PbCaSr (Pnma); r2SCAN; net magnetic moment 0.00 μB per atom
Mo<sub>2</sub>Rb<sub>3</sub>Br<sub>9</sub> (P6<sub>3</sub>/mmc); r2SCAN+U+rVV10; net magnetic moment 0.00 μB per atom
Cr<sub>2</sub>Te<sub>4</sub>O<sub>11</sub> (P2<sub>1</sub>/c); r2SCAN; net magnetic moment 0.00 μB per atom
Ni<sub>3</sub>Fe<sub>2</sub>Mn<sub>2</sub> (R3m), at 5 GPa; PBEsol; net magnetic moment 0.43 μB per atom